First-principles data

WMo3 in Cm by r²SCAN → shear modulus 137 GPa, modulus of elasticity in tension 353 GPa, Poisson ratio 0.29, theoretical density 12.5 g/cm3, bulk modulus of elasticity 284 GPa, elastic anisotropy index Aᵁ 0.20
LuNi3Cu2 in R3m, #160 by r²SCAN → shear modulus 67 GPa, modulus of elasticity in tension 177 GPa
Rb2AgTbCl6 in Fm-3m by r2SCAN+rVV10 → shear modulus 11 GPa, modulus of elasticity in tension 29 GPa
Y6Se3S2 in R-3m, #166 by r2SCAN+rVV10 → shear modulus 40.5 GPa, modulus of elasticity in tension 104 GPa, Poisson ratio 0.29, theoretical density 5.27 g/cm3, bulk modulus of elasticity 81.2 GPa, elastic anisotropy index Aᵁ 1.7
lithium cerium tetraphosphate in C2/c, #15 by r2SCAN+U → shear modulus 33.3 GPa, modulus of elasticity in tension 83.4 GPa, Poisson ratio 0.25, theoretical density 3.30 g/cm3, bulk modulus of elasticity 54.5 GPa, elastic anisotropy index Aᵁ 0.62
TaW2Mn4B4 in I4/mmm, #139 by GGA-PBEsol → shear modulus 149 GPa, modulus of elasticity in tension 385 GPa
Ba2ZnZrSe5 in Cmc21 by r2SCAN+rVV10 → shear modulus 23.8 GPa, modulus of elasticity in tension 60.7 GPa, Poisson ratio 0.27, theoretical density 5.49 g/cm3, bulk modulus of elasticity 43.7 GPa, elastic anisotropy index Aᵁ 0.67
orthorhombic platinum silicide by r²SCAN → shear modulus 76.4 GPa, modulus of elasticity in tension 202 GPa
ilmenite-type zinc metasilicate by r²SCAN → shear modulus 77 GPa, modulus of elasticity in tension 206 GPa
CuGaSn in R-3m, #166 by r²SCAN → shear modulus 23.5 GPa, modulus of elasticity in tension 64.1 GPa, Poisson ratio 0.37, theoretical density 7.36 g/cm3, bulk modulus of elasticity 79.3 GPa, elastic anisotropy index Aᵁ 0.03
Dy2B4O9 in P-1, #2 by r²SCAN → shear modulus 92.8 GPa, modulus of elasticity in tension 235 GPa, Poisson ratio 0.27, theoretical density 6.21 g/cm3, bulk modulus of elasticity 162 GPa, elastic anisotropy index Aᵁ 0.58
VRu2Zn in P4/mmm, #123 by r²SCAN → shear modulus 94.6 GPa, modulus of elasticity in tension 251 GPa, Poisson ratio 0.33, theoretical density 9.94 g/cm3, bulk modulus of elasticity 237 GPa, elastic anisotropy index Aᵁ 0.31
SrInGa in C2/m, #12 by r²SCAN → shear modulus 27.0 GPa, modulus of elasticity in tension 67.0 GPa, Poisson ratio 0.24, theoretical density 5.66 g/cm3, bulk modulus of elasticity 42.9 GPa, elastic anisotropy index Aᵁ 0.64
Ca2AlO3F in P4/nmm, #129 by r²SCAN → shear modulus 72.2 GPa, modulus of elasticity in tension 184 GPa, Poisson ratio 0.27, theoretical density 3.56 g/cm3, bulk modulus of elasticity 134 GPa, elastic anisotropy index Aᵁ 0.44
Ni3GeS4 in C2, #5 by r²SCAN → shear modulus 37.2 GPa, modulus of elasticity in tension 97.0 GPa, Poisson ratio 0.30, theoretical density 4.58 g/cm3, bulk modulus of elasticity 82.5 GPa, elastic anisotropy index Aᵁ 0.72
mullite-type GdMn2O5 by r2SCAN+U → shear modulus 87.0 GPa, modulus of elasticity in tension 223 GPa, Poisson ratio 0.28, theoretical density 6.43 g/cm3, bulk modulus of elasticity 167 GPa, elastic anisotropy index Aᵁ 0.34 [expt.: density = 6.46 g/cm³ (X-ray)]
Y3Ag3HfTe8 in R-3m, #166 by r2SCAN+rVV10 → shear modulus 16.5 GPa, modulus of elasticity in tension 44.4 GPa, Poisson ratio 0.34, theoretical density 6.58 g/cm3, bulk modulus of elasticity 47.2 GPa, elastic anisotropy index Aᵁ 1.3
Pd2Sn3 in P63/mmc, #194 by r²SCAN → shear modulus 33.5 GPa, modulus of elasticity in tension 90.5 GPa, Poisson ratio 0.35, theoretical density 8.79 g/cm3, bulk modulus of elasticity 99.7 GPa, elastic anisotropy index Aᵁ 0.43
monoclinic LaPt2Ge2 in P21/c, #14 by r²SCAN → shear modulus 50 GPa, modulus of elasticity in tension 135 GPa
ordered Ba0.5Sr0.5In3 in P-6m2, #187 by r²SCAN → shear modulus 7.0 GPa, modulus of elasticity in tension 19.5 GPa, Poisson ratio 0.40, theoretical density 6.17 g/cm3, bulk modulus of elasticity 29.9 GPa, elastic anisotropy index Aᵁ 5.6
ScTiIn2 in P4/mmm, #123 by r²SCAN → shear modulus 56.3 GPa, modulus of elasticity in tension 138 GPa, Poisson ratio 0.22, theoretical density 6.43 g/cm3, bulk modulus of elasticity 82.1 GPa, elastic anisotropy index Aᵁ 0.33
Na2Zn11S12 in P42/nmc, #137 by r2SCAN+rVV10 → shear modulus 34 GPa, modulus of elasticity in tension 89 GPa
LaAl2N3 in Cmc21, #36 by GGA-PBEsol → shear modulus 66 GPa, modulus of elasticity in tension 174 GPa
YMg5Ni2 in Immm, #71 by r²SCAN → shear modulus 26.0 GPa, modulus of elasticity in tension 68.1 GPa, Poisson ratio 0.31, theoretical density 3.45 g/cm3, bulk modulus of elasticity 59.6 GPa, elastic anisotropy index Aᵁ 1.7